1. Mo2O3 in R-3c: Boltzmann equation in r2SCAN+U relative contribution of phonon coherences to the lattice thermal conductivity at room temperature (BTE, r2SCAN+U) 0.84 %, average frequency-normalised phonon broadening at room temperature from r2SCAN+U Boltzmann transport calculations 0.82 %
2. V₃BaO₈ in No. 11: Boltzmann equation in r2SCAN+U relative contribution of phonon coherences to the lattice thermal conductivity at room temperature (BTE, r2SCAN+U) 45.68 %, average frequency-normalised phonon broadening at room temperature from r2SCAN+U Boltzmann transport calculations 7.68 %